First-principles data

Task: estimate the r2SCAN result for barium yttrium tungsten oxide (Ba₃Y₂WO₉) (Immm, #71).
Answer: energy above hull 13 meV/atom, cohesive energy 6.45 eV/atom, density 6.54 g/cm³ and formation energy with spin-orbit coupling -3.249 eV/atom